DFT results

CdCaPH [P63mc, hexagonal] was studied in PET-OMat-S (machine-learned potential), where its unit cell volume (Z = 2) equals 154.4 Å³.

Within DFT-LDA, rock-salt InSe [Fm-3m, cubic] is found to have a unit cell volume of 193.9 Å³ and a number of atoms in the cell of 8.

Within DFT-LDA, δ′-Al3Li is found to have a unit cell volume of 62.61 Å³ and a number of atoms in the cell of 4.

ordered Hf0.25Zr0.25Ti0.5O2 [Pm, monoclinic] was studied in r2SCAN meta-GGA, where its unit cell volume (12 atoms) equals 221.6 Å³.

Al3N2Sb [Immm] was studied in DFT-LDA (remark: doubtful: it relaxed to a cell whose proportions differ from the given one's by over 8%), where its unit cell volume (12 atoms) equals 166.5 Å³.

Al2S2Te [I41md, tetragonal] was studied in r2SCAN meta-GGA, where its unit cell volume (Z = 4) equals 515.3 Å³.

Sc2SnN [P63/mmc] was studied in r2SCAN meta-GGA, where its unit cell volume equals 135.5 Å³ and its number of atoms in the cell equals 8.

RbH2Cl3 [C2/c, monoclinic] was studied in r2SCAN meta-GGA, where its unit cell volume (Z = 4) equals 577.7 Å³.

Within r²SCAN+rVV10, MoSeBr [F-43m, cubic] is found to have a unit cell volume of 1051 Å³, a number of formula units Z of 16 and a volume per atom of 21.90 Å³.

BiCsO2 [C2/c, monoclinic] was studied in r²SCAN+rVV10, where its unit cell volume equals 375.7 Å³, its number of formula units Z equals 4 and its volume per atom equals 23.48 Å³.

YAgAl [Pnma] was studied in DFT (PBEsol), where its unit cell volume (Z = 4) equals 249.9 Å³.

Within r²SCAN+rVV10, GaZnGeAs3 [Cm, monoclinic] is found to have a unit cell volume of 268.6 Å³, a number of atoms in the cell of 12 and a volume per atom of 22.38 Å³.

V5S8 [C2/m, monoclinic] was studied in r2SCAN meta-GGA, where its unit cell volume equals 455.2 Å³ and its number of formula units Z equals 2.

Within r2SCAN meta-GGA, TiCo3Al5 [Imm2] is found to have a unit cell volume (Z = 2) of 267.3 Å³ and a volume per atom of 14.85 Å³.

Within r2SCAN meta-GGA, Pd2NiSi6 [P-3m1] is found to have a unit cell volume of 135.0 Å³ and a number of formula units Z of 1.

Within MACE-MPA-0 (machine-learned potential), Al6N3P2As [P3m1, trigonal] is found to have a unit cell volume (12 atoms) of 185.7 Å³.